* calcite-type FeBO3 (R-3c): DFT (r2SCAN) unit cell volume (hexagonal axes) 267.6 Å³, number of atoms in the cell 30, volume per atom 8.919 Å³